Computed values

With HSE06, we obtain for K₃Sc₂AlSe₆ [C2/m] a calculated band gap E_g of 2.23 eV.
With PBEsol+DMFT, we obtain for CuMnCl3I [P1] a calculated band gap E_g of 1.11 eV.
Calculations on Mg4Al6O12S [I-43m] with HSE06 yield a calculated band gap E_g of 5.53 eV.
With r2SCAN, we obtain for the V₅Si(100) surface [Cmmm] (film thickness 6.1 Å) a calculated band gap E_g of 0.00 eV.
With HSE06, we obtain for K₃Mo₂Br₉ [P6₃/m] a calculated band gap E_g of 3.29 eV.
With HSE06, we obtain for Ba₃IrO₆ [C2/m] a calculated band gap E_g of 1.66 eV.
With HSE06, we obtain for Ag3UI2Cl6 [C2/m] a calculated band gap E_g of 1.87 eV.
With HSE06, we obtain for HgAtF [P1̄] a calculated band gap E_g of 1.29 eV.
With HISS, we obtain for Ti₄MnPd₃ [P4/mmm] a calculated band gap E_g of 0.00 eV.
Calculations on PrTmS3 [P21/m] with HSE06 (remark: 4f levels left out) yield a calculated band gap E_g of 1.39 eV.
With an optimally tuned hybrid with spin-orbit coupling, we obtain for Al₂SbAs [P4̄m2] a calculated band gap E_g of 1.35 eV.
With HSE06, we obtain for PbGe₃Se₆ [Pm] a calculated band gap E_g of 0.00 eV.
With DD-RSH-CAM, we obtain for MgAlBO₄ [Imma] a calculated band gap E_g of 8.67 eV.
With HSE06, we obtain for K₃Np₂ZrS₆ [C2/m] a calculated band gap E_g of 0.17 eV.
Calculations on LiZn₆Mo₁₆TcO₅₆ [P1] with r2SCAN yield a calculated band gap E_g of 0.92 eV.
Calculations on AgAuCl4 [C2/c] (+2% biaxial strain in the (001) plane) with rVV10 yield a calculated band gap E_g of 0.47 eV.